{"compound": "TmScS3", "space_group": "Pnma", "method": "PBE", "ΔEf [eV per atom]": -1.99}
{"compound": "MgGaCl3", "space_group": "R-3", "method": "vdW-DF3-opt2", "ΔEf [eV per atom]": -1.57}
{"compound": "B1 cesium hydride", "experiment": "formation enthalpy -13 kcal/mol", "method": "HSE06", "ΔEf [eV per atom]": -0.18}
{"compound": "MgInCl3", "space_group": "R3m", "method": "r²SCAN", "ΔEf [eV per atom]": -1.67}
{"compound": "TaVN2", "space_group": "P-6m2", "method": "PBEsol", "ΔEf [eV per atom]": -1.29}
{"compound": "TlI7", "space_group": "P21212", "method": "r2SCAN+rVV10", "ΔEf [eV per atom]": -0.17}
{"compound": "Rb2NiO2", "space_group": "I4/mmm", "method": "r²SCAN", "ΔEf [eV per atom]": -1.30}
{"compound": "Ti2PoO6", "space_group": "P-31m", "method": "r²SCAN", "ΔEf [eV per atom]": -2.58}
{"compound": "TiMoCo6", "space_group": "P-6m2", "method": "BLYP", "remark": "doubtful: it includes the strain energy of another functional's geometry", "ΔEf [eV per atom]": -0.10}
{"compound": "Lu2CuSe3Cl", "space_group": "P3m1", "method": "r2SCAN+rVV10", "ΔEf [eV per atom]": -1.70}
{"compound": "RbMnCl4", "space_group": "R-3", "method": "HSE06", "ΔEf [eV per atom]": -1.54}
{"compound": "copper germanium telluride", "space_group": "Imm2", "experiment": "Cu2GeTe3 (phase not stated): formation enthalpy -92 kJ/mol (298 K, EMF)", "method": "r2SCAN+D4", "ΔEf [eV per atom]": -0.10}
{"compound": "TiMoAlC", "space_group": "P63mc", "method": "PBE", "remark": "doubtful: it includes the strain energy of another functional's geometry", "ΔEf [eV per atom]": -0.54}
{"compound": "PdPtSn2", "space_group": "P-3m1", "method": "PBEsol", "ΔEf [eV per atom]": -0.58}
{"compound": "(C2N2SCl2)(Cl2)", "space_group": "P-1", "method": "r2SCAN+D4", "ΔEf [eV per atom]": 0.01}
{"compound": "Hg2Pd3VS6", "space_group": "P-3m1", "method": "r²SCAN", "ΔEf [eV per atom]": -0.52}
{"compound": "Sc2ON", "space_group": "Pmmn", "method": "r²SCAN", "ΔEf [eV per atom]": -2.76}
{"compound": "Sr2GaSn", "space_group": "C2/m", "method": "r²SCAN", "ΔEf [eV per atom]": -0.66}
{"compound": "InGaN2", "space_group": "P3m1", "method": "PBEsol", "ΔEf [eV per atom]": -0.25}
{"compound": "CaV2O5", "space_group": "C2/c", "method": "r²SCAN", "ΔEf [eV per atom]": -2.90}
{"compound": "CsAuF6", "space_group": "R-3", "method": "r²SCAN", "ΔEf [eV per atom]": -1.71}
{"compound": "AlVBPO8", "space_group": "P2", "method": "r²SCAN", "ΔEf [eV per atom]": -2.63}
{"compound": "HfTaC2", "space_group": "P4/mmm", "method": "LDA", "ΔEf [eV per atom]": -0.87}
{"compound": "Sr5Cr3Ru3O17", "space_group": "Cm", "method": "r²SCAN", "ΔEf [eV per atom]": -2.23}